Calculated properties

At the r2SCAN+U level, MnO₅Ti₂ in Cmcm shows a volume of the unit cell (32 atoms) of 379.2 Å³. According to MACE-MPA-0 (machine-learned potential), Hg5S3Se2 in R3m has a volume of the unit cell (hexagonal axes) of 859.6 Å³ and a number of formula units Z of 3. According to GGA-PBE, AgCs₂S₄Ta in Fddd has a volume of the unit cell of 2178 Å³ and a number of formula units Z of 8. According to r²SCAN, Ag₂Ba₅Mg in I4/mcm has a volume of the unit cell of 1420 Å³, a number of formula units Z of 4 and a volume per atom of 44.38 Å³. According to r²SCAN, Al₂MgO₆Ti in R3 has a volume of the unit cell (hexagonal axes, 30 atoms) of 279.0 Å³ and a volume per atom of 9.300 Å³. At the SevenNet-0 (machine-learned potential) level, Cl₆K₂LiTi in P3̄m1 shows a volume of the unit cell of 264.7 Å³ and a number of atoms in the cell of 10. At the r²SCAN level, GaY₂Zn in P4/mmm shows a volume of the unit cell (Z = 1) of 90.61 Å³. According to rev-vdW-DF2, WSeTe in P-3m1 has a volume of the unit cell (Z = 2) of 137.8 Å³. According to r2SCAN+D3(BJ), C2H6Cd in P21/c has a volume of the unit cell (36 atoms) of 360.0 Å³. At the r²SCAN level, EuYRh2B2N2 in P4mm shows a volume of the unit cell of 104.5 Å³ and a number of formula units Z of 1. At the r²SCAN level, Al₄Au₃Ca₂Sn in P4̄m2 shows a volume of the unit cell (10 atoms) of 208.6 Å³ and a volume per atom of 20.86 Å³. According to GGA-PBEsol, NbO₅W in Amm2 has a volume of the unit cell of 188.4 Å³ and a number of formula units Z of 2.